Crystal & Space group & Theory & Result \\
\hline
Eu2SbH & P4/nmm & r2SCAN & unit cell volume (Z = 2) 199.9 Å³; volume per atom 24.99 Å³ \\
hexagonal Li3P & - & WC & unit cell volume 118.8 Å³; number of atoms in the cell 8; volume per atom 14.84 Å³ \\
W2VHf & Cmmm & HSEsol & unit cell volume (8 atoms) 127.6 Å³ \\
Ti4LiC3ON & R3m & r2SCAN & unit cell volume (hexagonal axes, Z = 3) 297.0 Å³ \\
MnB2 & C2/m & SevenNet-l3i5 (machine-learned potential) & unit cell volume (Z = 4) 90.66 Å³ \\
Al2Ti5N3 & R-3m & r2SCAN & unit cell volume (hexagonal axes, Z = 3) 370.2 Å³ \\
cubic ScH3 & - & r2SCAN+rVV10 & unit cell volume (Z = 4) 106.2 Å³; volume per atom 6.640 Å³ \\
Au2Co2Mo & P-3m1 & HSE06 & unit cell volume (Z = 1) 76.69 Å³; volume per atom 15.34 Å³ \\
Ta4CN & P-3 & PBEsol & unit cell volume (18 atoms) 239.5 Å³; volume per atom 13.31 Å³ \\
CdAl2Ga6Pd6 & R-3 & MACE-MPA-0 (machine-learned potential) & unit cell volume (hexagonal axes) 768.6 Å³; number of atoms in the cell 45 \\
Y2LuLaO6 & Pm & r2SCAN & unit cell volume (10 atoms) 140.7 Å³ \\
AlGa2MgCa & F222 & HSE06 & unit cell volume 423.2 Å³; number of atoms in the cell 20 \\
tausonite (TiSrO3) & - & PBE & unit cell volume (5 atoms) 61.22 Å³ \\
Al31ZnV64C32 & P-6m2 & r2SCAN & unit cell volume 1513 Å³; number of atoms in the cell 128 \\
Al2InSc2N5 & R3m & PET-OMAD-S (machine-learned potential) & unit cell volume (hexagonal axes) 308.6 Å³; number of formula units Z 3 \\
Rh2MnN & I4/mmm & PBE & unit cell volume (Z = 2) 93.76 Å³ \\
MoZrN2 & P4/mmm & r2SCAN & unit cell volume (4 atoms) 44.29 Å³ \\
MgAgGaS3 & Cm & r2SCAN & unit cell volume (Z = 2) 263.6 Å³ \\
AlGaIn2S6 & P-6m2 & PBE+D3 & unit cell volume (10 atoms) 211.7 Å³; volume per atom 21.17 Å³ \\
C18H16Cl2N2O2 & P-1 & r2SCAN+rVV10 & unit cell volume 789.6 Å³; number of formula units Z 2; volume per atom 9.870 Å³ \\
orthorhombic CoP & - & vdW-DF2 & unit cell volume (8 atoms) 102.2 Å³ \\
Zn2HgCdS4 & Cm & AM05 & unit cell volume 360.3 Å³; number of formula units Z 2 \\
Ni3CoMgO8 & R-3m & HISS & unit cell volume (hexagonal axes) 386.5 Å³; number of formula units Z 3; volume per atom 9.909 Å³ \\
Sn3HfS7Se & P3m1 & PBE+D3(BJ) & unit cell volume (Z = 1) 272.8 Å³ \\